CoO4V [C2/m, no. 12], substitutional tin impurity at the vanadium site, 1 in every 6 substituted
functional: DFT (r2SCAN)
substitution energy: 5.47 eV

In5P2AsSb2 [F222], Zn substituting for In (next to 4 Sb), 1 in 15
functional: hybrid DFT (HSE06)
remark: doubtful: it includes the strain energy of another functional's geometry
substitution energy: 0.46 eV

AgGeMg2Te4 [I-42m, no. 121], substitutional gallium impurity at the germanium site, 1 in every 5 substituted
functional: DFT (PBEsol)
substitution energy: -1.18 eV

L12 Pt3Sn, substitutional gold impurity at the tin site, 1 in every 8 substituted
functional: DFT-LDA
remark: doubtful: it includes the strain energy of another functional's geometry
substitution energy: 1.83 eV